Calculated properties

KCaTiCl6 (space group C2/c) / r2SCAN+U+rVV10 / electron effective mass 27.00 mₑ
F-43m BeS(111)A on F-43m BAs(111)B, fit 4 / r2SCAN+rVV10 with HSE06 band edges (remark: not checked against measurements) / VBO (BeS relative to BAs) -2.08 eV
iron rhodium gallium silicide Fe4Rh2GaSi (space group P-4m2) / r2SCAN meta-GGA / Si-site V_zz 0.06 ×10²¹ V/m² / electric field gradient asymmetry η at the silicon nucleus 0.00
PtCuZn3 intermetallic (space group C2/c), (001)-oriented surface, film 6.5 angstroms in thickness / r2SCAN+SOC / workfunction 4.69 eV